Calculated properties

When monoclinic Mg8PdZn3 (P2) is calculated with r2SCAN, the plasma energy is 4.16 eV, the Fermi-surface rms average of vF is 6.07 ×10⁵ m/s, the λ × ρ0 is 19.2 ×10⁻¹⁶ Ω m², the lowest plasma frequency ωp is 3.12 eV, the highest plasma frequency ωp in any direction is 4.71 eV and the figure of merit ρλ along the optimal transport axis is 15.7 ×10⁻¹⁶ Ω m².